DFT results

Within PBE, PdNiSTe in #156 is found to have a volume of the unit cell of 71.18 Å³ and a number of formula units Z of 1.
Within PBEsol, the strontium silver arsenide SrAgAs in #194 is found to have a volume of the unit cell (6 atoms) of 144.4 Å³.